99Ru Mössbauer spectroscopy of Ru4CrTa5 [P4/mmm] was studied in r2SCAN, where its average isomer shift relative to Ru metal equals -0.01 mm/s.